Formula & Symmetry & Theory & Result \\
\hline
monoclinic Ga$_{2}$HfBr$_{4}$Cl$_{2}$ & C2/m, monoclinic & r2SCAN+rVV10 & EFG tensor eigenvalue V$_{zz}$ for Ga -1.80 ×10²¹ V/m²; asymmetry parameter of the electric field gradient at Ga 1; abs(C$_{Q}$) for Ga 7.44 MHz; Ga NQR frequency ν$_{NQR}$ (highest line) 4.29 MHz; EFG tensor eigenvalue V$_{zz}$ for Hf -13.1 ×10²¹ V/m²; asymmetry parameter of the electric field gradient at Hf 0.22 \\
monoclinic CoNi$_{2}$ & C2/m, monoclinic & DFT-r2SCAN & EFG tensor eigenvalue V$_{zz}$ for Co 0.71 ×10²¹ V/m²; asymmetry parameter of the electric field gradient at Co 0.28; abs(C$_{Q}$) for Co 7.22 MHz; Co NQR frequency ν$_{NQR}$ (highest line) 1.53 MHz \\
orthorhombic Zr$_{3}$RuO & Cmcm, orthorhombic & DFT-r2SCAN & EFG tensor eigenvalue V$_{zz}$ for Ru 11.6 ×10²¹ V/m²; asymmetry parameter of the electric field gradient at Ru 0.82; abs(C$_{Q}$) for Ru 129 MHz; Ru NQR frequency ν$_{NQR}$ (highest line) 35.2 MHz; EFG tensor eigenvalue V$_{zz}$ for O -1.16 ×10²¹ V/m²; asymmetry parameter of the electric field gradient at O 0.07 \\
FrICl2 & #166 & r2SCAN+rVV10 & EFG tensor eigenvalue V$_{zz}$ for Cl 21.9 ×10²¹ V/m²; asymmetry parameter of the electric field gradient at Cl 0.00; abs(C$_{Q}$) for Cl 43.2 MHz; Cl NQR frequency ν$_{NQR}$ (highest line) 21.6 MHz \\
rhombohedral Pb$_{2}$VCl$_{6}$ & R$\bar{3}$, rhombohedral & r2SCAN+U+rVV10 & EFG tensor eigenvalue V$_{zz}$ for Pb 5.54 ×10²¹ V/m²; asymmetry parameter of the electric field gradient at Pb 0.00; EFG tensor eigenvalue V$_{zz}$ for V -0.087 ×10²¹ V/m²; asymmetry parameter of the electric field gradient at V 0.00; abs(C$_{Q}$) for V 0.110 MHz; V NQR frequency ν$_{NQR}$ (highest line) 0.023 MHz \\
cubic ScTiAl$_{4}$ & F$\bar{4}$3m, cubic & DFT-r2SCAN & EFG tensor eigenvalue V$_{zz}$ for Sc 0.00 ×10²¹ V/m²; EFG tensor eigenvalue V$_{zz}$ for Ti 0.00 ×10²¹ V/m²; EFG tensor eigenvalue V$_{zz}$ for Al 0.31 ×10²¹ V/m²; asymmetry parameter of the electric field gradient at Al 0.00; abs(C$_{Q}$) for Al 1.09 MHz; Al NQR frequency ν$_{NQR}$ (highest line) 0.327 MHz \\
SrMoON2 & Pmc21 & DFT-r2SCAN & EFG tensor eigenvalue V$_{zz}$ for Sr -6.39 ×10²¹ V/m²; asymmetry parameter of the electric field gradient at Sr 0.71; abs(C$_{Q}$) for Sr 47.1 MHz; Sr NQR frequency ν$_{NQR}$ (highest line) 7.52 MHz; EFG tensor eigenvalue V$_{zz}$ for Mo -17.0 ×10²¹ V/m²; asymmetry parameter of the electric field gradient at Mo 0.33 \\
Ba2Au5Bi3 & Ibam & r2SCAN+rVV10 & EFG tensor eigenvalue V$_{zz}$ for Ba 1.32 ×10²¹ V/m²; asymmetry parameter of the electric field gradient at Ba 0.37; abs(C$_{Q}$) for Ba 7.53 MHz; Ba NQR frequency ν$_{NQR}$ (highest line) 3.85 MHz \\
monoclinic C$_{4}$H$_{3}$KN$_{2}$O$_{4}$ & C2/c, monoclinic & r2SCAN+rVV10 & EFG tensor eigenvalue V$_{zz}$ for K -1.72 ×10²¹ V/m²; asymmetry parameter of the electric field gradient at K 0.86; abs(C$_{Q}$) for K 2.50 MHz; K NQR frequency ν$_{NQR}$ (highest line) 1.40 MHz \\
orthorhombic RhPd$_{14}$Zn & Amm2, orthorhombic & DFT-r2SCAN & EFG tensor eigenvalue V$_{zz}$ for Rh -4.31 ×10²¹ V/m²; asymmetry parameter of the electric field gradient at Rh 0.73; EFG tensor eigenvalue V$_{zz}$ for Zn 0.82 ×10²¹ V/m²; asymmetry parameter of the electric field gradient at Zn 0.02; abs(C$_{Q}$) for Zn 2.42 MHz; Zn NQR frequency ν$_{NQR}$ (highest line) 0.726 MHz \\
triclinic C$_{11}$H$_{16}$ClNO$_{2}$ & P$\bar{1}$, triclinic & r2SCAN+rVV10 & EFG tensor eigenvalue V$_{zz}$ for N -2.58 ×10²¹ V/m²; asymmetry parameter of the electric field gradient at N 0.16; abs(C$_{Q}$) for N 1.27 MHz; N NQR frequency ν$_{NQR}$ (highest line) 1.01 MHz; EFG tensor eigenvalue V$_{zz}$ for Cl 2.92 ×10²¹ V/m²; asymmetry parameter of the electric field gradient at Cl 0.28 \\
tetragonal Ir$_{2}$AuB$_{2}$ & I4/mmm, tetragonal & DFT-r2SCAN & EFG tensor eigenvalue V$_{zz}$ for B -1.41 ×10²¹ V/m²; asymmetry parameter of the electric field gradient at B 0.00; abs(C$_{Q}$) for B 1.38 MHz; B NQR frequency ν$_{NQR}$ (highest line) 0.692 MHz \\
Na3PaS4 & Cmmm & DFT-r2SCAN & EFG tensor eigenvalue V$_{zz}$ for Pa 25.0 ×10²¹ V/m²; asymmetry parameter of the electric field gradient at Pa 0.94 \\
orthorhombic Sc$_{4}$AsSe$_{2}$ & Cmcm, orthorhombic & DFT-r2SCAN & EFG tensor eigenvalue V$_{zz}$ for As 10.5 ×10²¹ V/m²; asymmetry parameter of the electric field gradient at As 0.43; abs(C$_{Q}$) for As 78.6 MHz; As NQR frequency ν$_{NQR}$ (highest line) 40.5 MHz; EFG tensor eigenvalue V$_{zz}$ for Se -2.33 ×10²¹ V/m²; asymmetry parameter of the electric field gradient at Se 0.53 \\
Rb2Li2NpTe4 & C2/m & r2SCAN+rVV10 & EFG tensor eigenvalue V$_{zz}$ for Rb -1.38 ×10²¹ V/m²; asymmetry parameter of the electric field gradient at Rb 0.02; abs(C$_{Q}$) for Rb 4.46 MHz; Rb NQR frequency ν$_{NQR}$ (highest line) 2.23 MHz; EFG tensor eigenvalue V$_{zz}$ for Li -0.027 ×10²¹ V/m²; asymmetry parameter of the electric field gradient at Li 0.26 \\
hexagonal Ca$_{3}$NiAl$_{3}$Sn$_{2}$ & P$\bar{6}$2m, hexagonal & DFT-r2SCAN & EFG tensor eigenvalue V$_{zz}$ for Ca -0.87 ×10²¹ V/m²; asymmetry parameter of the electric field gradient at Ca 0.15; abs(C$_{Q}$) for Ca 0.856 MHz; Ca NQR frequency ν$_{NQR}$ (highest line) 0.183 MHz; EFG tensor eigenvalue V$_{zz}$ for Ni 3.33 ×10²¹ V/m²; asymmetry parameter of the electric field gradient at Ni 0.00 \\
MgRh2Sn & P4/mmm & DFT-r2SCAN & EFG tensor eigenvalue V$_{zz}$ for Sn 4.64 ×10²¹ V/m²; asymmetry parameter of the electric field gradient at Sn 0.00 \\
monoclinic U$_{2}$VS$_{6}$ & P2$_{1}$/c, monoclinic & DFT-r2SCAN & EFG tensor eigenvalue V$_{zz}$ for V 4.62 ×10²¹ V/m²; asymmetry parameter of the electric field gradient at V 0.89; abs(C$_{Q}$) for V 5.81 MHz; V NQR frequency ν$_{NQR}$ (highest line) 1.14 MHz \\
tetragonal Mn$_{6}$CoRh & P4/mmm, tetragonal & DFT-r2SCAN & EFG tensor eigenvalue V$_{zz}$ for Co 1.04 ×10²¹ V/m²; asymmetry parameter of the electric field gradient at Co 0.00; abs(C$_{Q}$) for Co 10.6 MHz; Co NQR frequency ν$_{NQR}$ (highest line) 2.27 MHz; EFG tensor eigenvalue V$_{zz}$ for Rh -1.18 ×10²¹ V/m²; asymmetry parameter of the electric field gradient at Rh 0.00 \\
cubic K$_{4}$CdNp$_{3}$O$_{12}$ & Im$\bar{3}$m, cubic & r2SCAN+U & EFG tensor eigenvalue V$_{zz}$ for K 0.31 ×10²¹ V/m²; asymmetry parameter of the electric field gradient at K 0.00; abs(C$_{Q}$) for K 0.448 MHz; K NQR frequency ν$_{NQR}$ (highest line) 0.224 MHz; EFG tensor eigenvalue V$_{zz}$ for Cd 0.00 ×10²¹ V/m² \\
monoclinic SrAgBiTe$_{3}$ & P2$_{1}$/m, monoclinic & r2SCAN+rVV10 & EFG tensor eigenvalue V$_{zz}$ for Bi -12.5 ×10²¹ V/m²; asymmetry parameter of the electric field gradient at Bi 0.24; abs(C$_{Q}$) for Bi 128 MHz; Bi NQR frequency ν$_{NQR}$ (highest line) 21.1 MHz \\
Mg5ZrAu6 & Immm & DFT-r2SCAN & EFG tensor eigenvalue V$_{zz}$ for Zr -2.36 ×10²¹ V/m²; asymmetry parameter of the electric field gradient at Zr 0.41; abs(C$_{Q}$) for Zr 10.1 MHz; Zr NQR frequency ν$_{NQR}$ (highest line) 2.93 MHz \\
La2Cu4AgSn3 & P-4m2 & DFT-r2SCAN & EFG tensor eigenvalue V$_{zz}$ for La 3.37 ×10²¹ V/m²; asymmetry parameter of the electric field gradient at La 0.81; abs(C$_{Q}$) for La 16.8 MHz; La NQR frequency ν$_{NQR}$ (highest line) 3.34 MHz; EFG tensor eigenvalue V$_{zz}$ for Ag 10.1 ×10²¹ V/m²; asymmetry parameter of the electric field gradient at Ag 0.00 \\
C15H14N2O & P-1 & r2SCAN+rVV10 & EFG tensor eigenvalue V$_{zz}$ for O -12.2 ×10²¹ V/m²; asymmetry parameter of the electric field gradient at O 0.79; abs(C$_{Q}$) for O 7.55 MHz; O NQR frequency ν$_{NQR}$ (highest line) 2.07 MHz \\
hexagonal Zn$_{2}$Ti$_{3}$O$_{8}$ & P6$_{3}$mc, hexagonal & DFT-r2SCAN & EFG tensor eigenvalue V$_{zz}$ for Ti 4.12 ×10²¹ V/m²; asymmetry parameter of the electric field gradient at Ti 0.23; abs(C$_{Q}$) for Ti 24.6 MHz; Ti NQR frequency ν$_{NQR}$ (highest line) 5.25 MHz \\
rhombohedral Sr$_{3}$MgZn$_{8}$ & R3m, rhombohedral & DFT-r2SCAN & EFG tensor eigenvalue V$_{zz}$ for Mg -0.17 ×10²¹ V/m²; asymmetry parameter of the electric field gradient at Mg 0.00; abs(C$_{Q}$) for Mg 0.802 MHz; Mg NQR frequency ν$_{NQR}$ (highest line) 0.241 MHz \\
hexagonal Ca$_{2}$LaSi$_{6}$ & P6/mmm, hexagonal & DFT-r2SCAN & EFG tensor eigenvalue V$_{zz}$ for Ca -0.13 ×10²¹ V/m²; asymmetry parameter of the electric field gradient at Ca 0.00; abs(C$_{Q}$) for Ca 0.129 MHz; Ca NQR frequency ν$_{NQR}$ (highest line) 0.028 MHz; EFG tensor eigenvalue V$_{zz}$ for La 1.43 ×10²¹ V/m²; asymmetry parameter of the electric field gradient at La 0.00 \\
TlPdCl3 & Pm-3m & DFT-r2SCAN & EFG tensor eigenvalue V$_{zz}$ for Tl 0.00 ×10²¹ V/m²; EFG tensor eigenvalue V$_{zz}$ for Pd 0.00 ×10²¹ V/m²; EFG tensor eigenvalue V$_{zz}$ for Cl 22.1 ×10²¹ V/m²; asymmetry parameter of the electric field gradient at Cl 0.00; abs(C$_{Q}$) for Cl 43.6 MHz; Cl NQR frequency ν$_{NQR}$ (highest line) 21.8 MHz \\
TiNbMnFe & P4mm & DFT-r2SCAN & EFG tensor eigenvalue V$_{zz}$ for Ti -0.17 ×10²¹ V/m²; asymmetry parameter of the electric field gradient at Ti 0.00; abs(C$_{Q}$) for Ti 0.991 MHz; Ti NQR frequency ν$_{NQR}$ (highest line) 0.212 MHz; EFG tensor eigenvalue V$_{zz}$ for Nb 0.83 ×10²¹ V/m²; asymmetry parameter of the electric field gradient at Nb 0.00 \\
MoNi14Rh & Amm2 & DFT-r2SCAN & EFG tensor eigenvalue V$_{zz}$ for Mo -2.65 ×10²¹ V/m²; asymmetry parameter of the electric field gradient at Mo 0.55; abs(C$_{Q}$) for Mo 1.41 MHz; Mo NQR frequency ν$_{NQR}$ (highest line) 0.402 MHz; EFG tensor eigenvalue V$_{zz}$ for Rh 9.67 ×10²¹ V/m²; asymmetry parameter of the electric field gradient at Rh 0.07 \\
monoclinic LiCaI$_{3}$ & P2$_{1}$/m, monoclinic & r2SCAN+rVV10 & EFG tensor eigenvalue V$_{zz}$ for Li -0.036 ×10²¹ V/m²; asymmetry parameter of the electric field gradient at Li 0.44; abs(C$_{Q}$) for Li 0.035 MHz; Li NQR frequency ν$_{NQR}$ (highest line) 0.018 MHz; EFG tensor eigenvalue V$_{zz}$ for Ca 0.40 ×10²¹ V/m²; asymmetry parameter of the electric field gradient at Ca 0.84 \\
monoclinic Li$_{4}$CuOsO$_{6}$ & C2, monoclinic & r2SCAN+U & EFG tensor eigenvalue V$_{zz}$ for Cu -16.0 ×10²¹ V/m²; asymmetry parameter of the electric field gradient at Cu 0.02; abs(C$_{Q}$) for Cu 84.9 MHz; Cu NQR frequency ν$_{NQR}$ (highest line) 42.5 MHz \\